Simulation summary

At the r2SCAN + spin-orbit coupling level, p-type carriers in Pb2Se5 (#1) (remark: The undoped crystal's own electrons and holes change the coefficient by 10 μV/K or more up to 10¹⁸ per cm³ at 300 K, up to 10¹⁹ at 600 K and up to 10²⁰ at 900 K, and the second set's often at heavier doping and lower temperature too. Those values, of which some even have their sign reversed, hang on the gap, and on giving electrons and holes the same relaxation time. r2SCAN usually makes a gap too narrow. HSE06 gives these bands a gap of 0.59 eV) shows a highest power factor normalised by the relaxation time at 300 K with a Seebeck coefficient of magnitude no less than 100 microvolts per K of 5.0 ×10¹⁰ W/(m K² s).